Simulation summary

r²SCAN predicts that MnRh₂Se₄ (Fd3̄m) has a ratio of bulk to shear moduli (K/G) of 2.64, a longitudinal wave velocity of 4.46 km s⁻¹, a transverse speed of sound of 2.24 km s⁻¹, a Debye-averaged speed of sound of 2.51 km s⁻¹, a T_Debye of 272 K and a theoretical minimum κ_L of 0.66 W/m·K.
r2SCAN+rVV10 predicts that Ag₂AlSbSe₄ (P1) has a ratio of bulk to shear moduli (K/G) of 3.39, a longitudinal wave velocity of 3.13 km s⁻¹, a transverse speed of sound of 1.44 km s⁻¹, a Debye-averaged speed of sound of 1.62 km s⁻¹, a T_Debye of 165 K and a theoretical minimum κ_L of 0.39 W/m·K.